formula & symmetry & method & net magnetic moment [μB per formula unit] \\
\hline
Fe2MnGe & P4/mmm & r²SCAN & 7.41 \\
C54 TiGe2 & Fddd & r²SCAN & 0.00 \\